## Pb$_3$GeTe$_4$ [#160]
r²SCAN+rVV10 results
electron DOS mass: 0.30 mₑ
lightest principal electron mass: 0.27 mₑ
electron effective mass in the heaviest direction: 0.37 mₑ
splitting between the lowest and next conduction bands at the conduction band minimum: 0.24 eV
m*$_{DOS}$,h: 0.61 mₑ
hole effective mass in the lightest direction: 0.41 mₑ

## silver bismuth sulfide AgBiS$_2$ [#166]
PBEsol results
lowest optical-branch frequency at the BZ center (negative for an imaginary mode): 69.53 1/cm

## sodium holmium titanium oxide NaHoTi$_2$O$_6$ [#31]
r2SCAN results
mass per unit volume: 5.79 g/cm^3
decomposition energy ΔE$_d$ (compound minus competing phases): 28 meV per atom

## zinc hafnium tin oxide Zn$_2$HfSnO$_6$ [#146], biaxial ε$_∥$ = -1.6%, (10-10) plane
HSE06@PBE results
theoretical min. direct gap: 4.367 eV

## 2H-MoTe$_2$ [#194]
r²SCAN+rVV10 results
mass per unit volume: 7.57 g/cm^3
decomposition energy ΔE$_d$ (compound minus competing phases): -79 meV per atom
cohesive energy (E$_{coh}$): 3.98 eV atom⁻¹
lab value: density = 7.7 g/cm³, cohesive energy = 4.05 eV per atom (heats of formation)

## AgLiCs$_2$Po$_2$ [#51]
r²SCAN+rVV10 results
compression modulus: 20 GPa

## SnS [P42/mmc]
revPBE results
D(E) averaged from about 0.2 eV below to about 0.2 eV above E$_F$: 0.483 states/eV per atom
mean carrier speed at the Fermi energy: 4.934 10⁵ m/s

## cesium rubidium fluoride Cs$_5$RbF$_6$ [#164]
PBEsol results
low-frequency dielectric constant: 9.5

## ZnSiN2 [R3m], +0.75% biaxial strain in the (0001) plane
HSE06@PBE results
theoretical min. direct gap: 2.102 eV

## Ag$_2$H$_2$OSe [#6], strained +3% in shear between [010] and [100]
r²SCAN+D4 results
theoretical min. direct gap: 0.158 eV

## B1 YAs, biaxial ε$_∥$ = -4.5%, (001) plane
optB86b-vdW results
D(E) averaged from about 0.2 eV below to about 0.2 eV above E$_F$: 0.117 states/eV per atom
strain energy per atom: 76.96 meV per atom
mean in-plane stress σ$_∥$ (positive = tensile): -12.67 GPa

## MnCoNiNa$_3$O$_6$ [#8]
r²SCAN+U results
transport spin polarization for the optimal current direction: 0.0 %
maximal altermagnetic spin-splitting energy: 0.00 eV
avg. altermagnetic splitting ΔE$_{avg}$: 0.000 eV

## AgAuI4 [P2/c]
PBE results
formation enthalpy: -0.12 eV atom⁻¹

## TaHS [#166]
r2SCAN results
mass per unit volume: 8.61 g/cm^3
decomposition energy ΔE$_d$ (compound minus competing phases): 69 meV per atom
cohesive energy (E$_{coh}$): 5.09 eV atom⁻¹
DOS(E$_F$): 0.46 per eV per atom

## bismuth hafnium fluoride BiHfF$_7$ [#4]
r2SCAN results
theoretical energy gap: 5.94 eV

## BeLiBO$_3$ [#1]
r2SCAN results
mass per unit volume: 2.63 g/cm^3
cohesive energy (E$_{coh}$): 5.99 eV atom⁻¹